DFT results

r2SCAN meta-GGA gives BiGe2Pd9 (P4/mmm) a magnitude of C_Q(Bi) of 130 MHz and a maximum bismuth nuclear quadrupole resonance (NQR) frequency of 21.7 MHz.
r2SCAN meta-GGA predicts that Ag2GaInSr (Imm2) has a magnitude of C_Q(In) of 81.0 MHz, a maximum indium nuclear quadrupole resonance (NQR) frequency of 12.9 MHz, a principal component of the electric field gradient at the gallium site of -1.07 ×10²¹ V/m², an EFG asymmetry parameter η at the Ga site of 0.16, a magnitude of C_Q(Ga) of 4.41 MHz and a maximum gallium nuclear quadrupole resonance (NQR) frequency of 2.21 MHz.
r2SCAN meta-GGA predicts that Ge3La2Pd6 (P-62m) has a magnitude of C_Q(Ge) of 8.75 MHz and a maximum germanium nuclear quadrupole resonance (NQR) frequency of 1.45 MHz.
r2SCAN meta-GGA predicts that In2La5Ni (Pbam) has a magnitude of C_Q(In) of 112 MHz and a maximum indium nuclear quadrupole resonance (NQR) frequency of 18.5 MHz.
r2SCAN meta-GGA predicts that GeLa5Pd2 (I4/mcm) has a magnitude of C_Q(Ge) of 14.2 MHz and a maximum germanium nuclear quadrupole resonance (NQR) frequency of 2.37 MHz.
r2SCAN meta-GGA gives InNbO5Sr (C2/c) a magnitude of C_Q(In) of 115 MHz, a maximum indium nuclear quadrupole resonance (NQR) frequency of 19.1 MHz, a principal component of the electric field gradient at the niobium site of -5.88 ×10²¹ V/m², an EFG asymmetry parameter η at the Nb site of 0.89, a magnitude of C_Q(Nb) of 45.5 MHz and a maximum niobium nuclear quadrupole resonance (NQR) frequency of 7.07 MHz.
r2SCAN meta-GGA gives B2MgO6Zr (R-3) a magnitude of C_Q(Zr) of 24.8 MHz, a maximum zirconium nuclear quadrupole resonance (NQR) frequency of 7.44 MHz, a principal component of the electric field gradient at the boron site of 2.78 ×10²¹ V/m², an EFG asymmetry parameter η at the B site of 0.00, a magnitude of C_Q(B) of 2.72 MHz and a maximum boron nuclear quadrupole resonance (NQR) frequency of 1.36 MHz.
r2SCAN meta-GGA gives As2Cu2LaO4Se2 (C2/m) a magnitude of C_Q(Cu) of 14.8 MHz, a maximum copper nuclear quadrupole resonance (NQR) frequency of 7.44 MHz, a principal component of the electric field gradient at the arsenic site of -28.0 ×10²¹ V/m², an EFG asymmetry parameter η at the As site of 0.71, a magnitude of C_Q(As) of 211 MHz and a maximum arsenic nuclear quadrupole resonance (NQR) frequency of 114 MHz.